{"compound": "V6AlSn", "space_group": "Pm-3", "method": "Meep, on r²SCAN", "ER of the wire-grid polarizer (WGP) at 193 nm [dB]": 19.9, "TM transmittance of the wire-grid polarizer at 193 nm [%]": 28}